SevenNet-0 (machine-learned potential) run on Ru5AgCo4 in P4/mmm, tetragonal, -2% uniaxial strain parallel to [100] finished: volume per atom = 12.9 Å3/atom
PBEsol run on TaCaBa2O6 in C2/m, monoclinic finished: volume per atom = 15.0 Å3/atom
r2SCAN run on V4Ni2Pd in Cmmm finished: volume per atom = 12.7 Å3/atom
BEEF-vdW run on VRe in Pm-3m finished: volume per atom = 14.0 Å3/atom
rev-vdW-DF2 run on Ge3As2Sb in C2/m, monoclinic, (001) plane strained biaxially by +3% finished: volume per atom = 26.4 Å3/atom
r2SCAN run on PbCdUO6 in Pmma finished: volume per atom = 14.2 Å3/atom
PET-OMAD-S (machine-learned potential) run on Al5GaN4P2 in P3m1, trigonal, under 4.5 GPa finished: volume per atom = 12.9 Å3/atom
r2SCAN+D3(BJ) run on GaAlS2I2 in Pc, monoclinic finished: volume per atom = 29.6 Å3/atom